Task: estimate the DFT (PBEsol) result for tetragonal Ge3SnTe4 (No. 121) (in the Cd3SnTe4 lattice).
Answer: average distance from each atom to its closest neighbor 2.855 Å and ⟨d_NN⟩ (Ge site, 4-fold coordination) 2.830 Å

Q: What does hybrid DFT (HSE06) give for hexagonal MgCN2 (11-20) (No. 194) (film 4.9 angstroms in thickness)?
A: The average distance from each atom to its closest neighbor is 1.428 Å, the height difference between the highest and lowest nuclei in the film is 3.341 Å and the shortest nearest-neighbor distance is 1.212 Å.

Q: What does HSE06+D3 give for rhombohedral MgTe (No. 166) (+2% strain along [11-20], no Poisson relaxation)?
A: The average distance from each atom to its closest neighbor is 2.790 Å, the shortest Te–neighbor distance in the first coordination shell is 2.790 Å and the longest center-to-vertex distance in the Te coordination polyhedron is 2.877 Å.

Q: What does DFT (r2SCAN) give for rhombohedral Y2BiTe (11-20) (No. 166) (film 4.4 angstroms in thickness)?
A: The average distance from each atom to its closest neighbor is 2.984 Å, the height difference between the highest and lowest nuclei in the film is 3.064 Å and the shortest nearest-neighbor distance is 2.972 Å.

Q: What does hybrid DFT (HSE06) give for monoclinic Ga2ScAl3N4P2 (No. 8) (+2% biaxial strain in (001), no Poisson relaxation)?
A: The average distance from each atom to its closest neighbor is 2.023 Å, the shortest Sc–neighbor distance in the first coordination shell is 2.090 Å and the longest center-to-vertex distance in the Sc coordination polyhedron is 2.146 Å.

Q: What does hybrid DFT (HSE06) give for monoclinic Mg3ZnSeTe3 (No. 8) (+1.5% biaxial strain in (100), no Poisson relaxation)?
A: The average distance from each atom to its closest neighbor is 2.670 Å, the shortest Se–neighbor distance in the first coordination shell is 2.552 Å and the longest center-to-vertex distance in the Se coordination polyhedron is 2.673 Å.

Q: What does DFT (r2SCAN) give for triclinic AuBiS (No. 1) (in the CuBiS lattice)?
A: The average distance from each atom to its closest neighbor is 2.425 Å and the ⟨d_NN⟩ (Au site, 3-fold coordination) is 2.583 Å.

Task: estimate the DFT (r2SCAN) result for rhombohedral CoPtNiSi3 (11-20) (No. 160) (film 5.6 angstroms in thickness).
Answer: average distance from each atom to its closest neighbor 2.267 Å and shortest nearest-neighbor distance 2.181 Å

Task: estimate the DFT (r2SCAN) result for orthorhombic SrRhNi (No. 74) (in the CaRhNi lattice).
Answer: average distance from each atom to its closest neighbor 2.698 Å and ⟨d_NN⟩ (Sr site, 16-fold coordination) 3.063 Å

Q: What does DFT (PBEsol) give for a (10-11) film of Nb6Ni7 (around 8 angstroms thick, outermost niobium swapped out for tantalum)?
A: The average distance from each atom to its closest neighbor is 2.489 Å, the geometric thickness (center to center of the outermost atoms) is 7.416 Å and the minimum distance d_min from a substitution site to any atom in the rest of the slab is 2.504 Å.

Q: What does r2SCAN+D3(BJ) give for ZrSnS2Se2 (P3m1) (+2.4% biaxial strain in the (0001) plane, other dimensions held)?
A: The average distance from each atom to its closest neighbor is 2.640 Å, the shortest S–neighbor distance in the first coordination shell is 2.585 Å and the longest center-to-vertex distance in the S coordination polyhedron is 2.624 Å.

Task: estimate the DFT (r2SCAN) result for hexagonal ScRhAs (10-10) (No. 189) (film 22.7 angstroms in thickness).
Answer: average distance from each atom to its closest neighbor 2.595 Å, height difference between the highest and lowest nuclei in the film 21.63 Å and shortest nearest-neighbor distance 2.482 Å